Computed values

## TiTaCoAl$_{5}$ (P4/mmm, no. 123)
EAM (force field) results
cell volume V: 128.3 Å³
number of atoms in the cell: 8
volume per atom: 16.04 Å³

## NiAl$_{2}$B$_{6}$ (R$\bar{3}$m, no. 166)
DFT-PBEsol results
cell volume V (hexagonal axes): 221.4 Å³
number of atoms in the cell: 27
volume per atom: 8.198 Å³

## BaNiCu2 (R3m)
DFT-r2SCAN results
cell volume V (hexagonal axes): 246.0 Å³
number of atoms in the cell: 12

## CaCuSb (P63/mmc)
DFT-HSE06 results
cell volume V (Z = 2): 141.8 Å³

## K$_{3}$Ag$_{2}$PbF$_{9}$ (P$\bar{3}$m1, no. 164)
DFT-r2SCAN results
cell volume V (15 atoms): 268.5 Å³
volume per atom: 17.90 Å³

## PbSi$_{4}$C$_{5}$ (R3m, no. 160)
DFT-PBE results
cell volume V (hexagonal axes, Z = 3): 357.7 Å³

## Pd$_{3}$Cu$_{2}$ (P4/mmm, no. 123)
DFT-r2SCAN results
cell volume V: 136.0 Å³
number of formula units Z: 2

## calcium fluorotitanate (Fm$\bar{3}$m, no. 225)
r²SCAN+D3(BJ) results
cell volume V (32 atoms): 556.0 Å³

## CdSb2 (P-3m1)
MS2 results
cell volume V: 80.01 Å³
number of formula units Z: 1

## Co3Ni2Si10 (C2/m)
DFT (LDA) results
cell volume V: 369.9 Å³
number of atoms in the cell: 30

## Rb2PbBr4 (C2/m)
DFT-HSE06 results
remark: doubtful: it relaxed to a cell whose proportions differ from the given one's by over 8%
cell volume V (Z = 2): 551.6 Å³

## CaPbBi$_{2}$As$_{2}$O$_{12}$ (C2, no. 5)
MACE-MPA-0 (machine-learned potential) results
cell volume V: 511.9 Å³
number of formula units Z: 2

## Si$_{4}$CSnGe$_{2}$ (Cm, no. 8)
GFN1-xTB (tight binding) results
remark: doubtful: it relaxed to a cell whose proportions differ from the given one's by over 8%
cell volume V: 309.1 Å³
number of formula units Z: 2

## α-niobium hemicarbide (Pnma, no. 62)
LAK results
cell volume V: 173.4 Å³
number of atoms in the cell: 12
volume per atom: 14.45 Å³

## Ca2Pt2Ge (Immm)
DFT-PBE results
cell volume V: 215.2 Å³
number of atoms in the cell: 10
volume per atom: 21.52 Å³

## Nb$_{2}$Ni$_{4}$Al$_{3}$Ge$_{3}$ (I4/mmm, no. 139)
HISS results
cell volume V (Z = 2): 316.0 Å³

## Ni$_{3}$SnN (Pm$\bar{3}$m, no. 221)
DFT-r2SCAN results
cell volume V (5 atoms): 57.80 Å³

## CoNiSn$_{4}$ (P4/mmm, no. 123)
DFT-HSE06 results
cell volume V: 116.1 Å³
number of atoms in the cell: 6
volume per atom: 19.35 Å³

## LaPd$_{5}$ (P6/mmm, no. 191)
DFT-r2SCAN results
cell volume V (6 atoms): 110.8 Å³

## HfTe (P$\bar{6}$m2, no. 187)
rev-vdW-DF2 results
cell volume V (Z = 1): 46.48 Å³

## NaTlAg$_{2}$Te$_{2}$ (P$\bar{3}$m1, no. 164)
TM results
cell volume V (6 atoms): 158.1 Å³

## Ge2SSe (P4/nmm)
DFT (LDA) results
cell volume V: 158.5 Å³
number of atoms in the cell: 8

## Sn$_{7}$Pb (P$\bar{4}$3m, no. 215)
revTPSS results
cell volume V: 288.8 Å³
number of formula units Z: 1
volume per atom: 36.10 Å³

## AgInGe$_{2}$O$_{6}$ (R3, no. 146)
DFT-PBEsol results
cell volume V (hexagonal axes): 317.2 Å³
number of formula units Z: 3